Compound; Space group; Case; Method; Remark; Result
Ca2Bi2Se5; P-3m1; N on Se's site, site 2d at 1/3 2/3 0.41, in the growth that favours it most; r2SCAN+rVV10 with HSE06 band edges; further charges may be stable; formation energy with Fermi level in mid gap 2.94 eV
rhombohedral In(OH)3(11-20) slab; R-3; -; r2SCAN+rVV10; -; surface energy 0.95 J/m2
tetragonal Ti4FeRh; P4/mmm; -0.5% axial strain in the [110] direction; PBEsol; -; "density of states within about 0.2 eV of the Fermi level 0.822 states/eV per atom; energy relative to the unstrained cell 0.268 meV/atom; uniaxial stress, positive in tension -0.913 GPa"
LiSr2InGe2; Pnma; -; r2SCAN; -; "interband ε2 (0.5 eV) 2.4; interband ε2 (0.75 eV) 3.8; interband ε2 (1 eV) 5.3; interband ε2 (1.25 eV) 9.8; interband ε2 (1.5 eV) 15; interband ε2 (2 eV) 25"
tetragonal MgSnN2; I-42d; Sn-on-Mg antisite, Δμ from equilibrium with the host's decomposition products; r2SCAN with HSE06 band edges; further charges may be stable; "formation energy with Fermi level at valence band top (charge +2) -2.57 eV; formation energy with Fermi level at valence band top (charge 0) 1.64 eV"
tetragonal Zr2NiRuBi2; I-42d; -; r2SCAN + spin-orbit coupling; -; r2SCAN gap with the coupling 0.53 eV
monoclinic HfO2; -; defect pair of Cu in an interstitial position and Si substituting for Hf; PBE0; some electrons of Si_Hf(-2) may be the host's own; binding energy (positive if they attract) (Si_Hf(-2) + Cu_i(+1) → Si_Hf–Cu_i(-1)) 2.21 eV
C4H10F4PbS2; P21/c; -; vdW-DF3-opt1; doubtful: it includes the strain energy of another functional's geometry; formation energy -0.63 eV/atom